DFT results

Calculations on tetragonal Cs2CuNiCl6 (#139) with r2SCAN+U+rVV10 yield a conduction-band effective mass of 3.80 m₀.
Calculations on kyanite-type Al2GeO5 (evaluated at temperature T = 300 K) with r2SCAN meta-GGA yield a κL along a of 23 W/m-K, a κ_lat (b axis) of 20 W/m-K and a c-axis lattice thermal conductivity of 23 W/m-K.